First-principles data

r2SCAN gives ordered Mg0.2Zn0.8O (I-4) a conventional cell volume of 235.9 Å³ and a number of atoms in the cell of 20. PBEsol predicts that Pt2ZnSn (F-43m) has a cell volume (16 atoms) of 260.8 Å³ and a volume per atom of 16.30 Å³. PBEsol gives Co4PtGe (P-6m2) a unit-cell volume of 71.96 Å³ and a number of formula units Z of 1. r2SCAN gives Ca2Pt3Sn (R-3m) a conventional cell volume (hexagonal axes) of 358.6 Å³, a number of atoms in the cell of 18 and a volume per atom of 19.92 Å³. PBE gives titanium dioxide-II a cell volume (12 atoms) of 126.0 Å³. r2SCAN predicts that La7Ir3 (P63mc) has a unit cell volume of 591.2 Å³, a number of formula units Z of 2 and a volume per atom of 29.56 Å³. r2SCAN gives stannite-type Zn2CuInS4 a volume of the unit cell (16 atoms) of 325.9 Å³. PET-OMAD-S (machine-learned potential) gives ThCr2Si2-type BaPd2As2 a volume of the unit cell of 206.4 Å³, a number of atoms in the cell of 10 and a volume per atom of 20.64 Å³. PET-MAD-S 1.6 (machine-learned potential) gives HfTa4C5 (tetratantalum hafnium pentacarbide) (C2/m) a conventional cell volume (Z = 2) of 226.6 Å³. r2SCAN predicts that CoGaAl (F-43m) has a unit cell volume (12 atoms) of 177.3 Å³ and a volume per atom of 14.77 Å³. optB88-vdW predicts that ordered W0.5Mo0.5Se2 (Pmma) has a unit-cell volume of 258.9 Å³, a number of atoms in the cell of 12 and a volume per atom of 21.58 Å³. PBEsol predicts that La2NiO4 (I4/mmm) has a volume of the conventional unit cell (Z = 2) of 193.8 Å³. PET-OMat-S (machine-learned potential) predicts that Cs2AuAgCl6 (Fm-3m) has a conventional cell volume of 1134 Å³ and a number of atoms in the cell of 40. PET-OMat-S (machine-learned potential) predicts that In4HgTe3 (Pmmm) has a cell volume (8 atoms) of 248.3 Å³. r2SCAN0 predicts that KH3Se2O6 (potassium trihydrogen selenite) (Pbcn) has a cell volume (Z = 4) of 631.7 Å³. r2SCAN predicts that LiIrAg2H6 (P-3m1) has a conventional cell volume (Z = 1) of 122.3 Å³.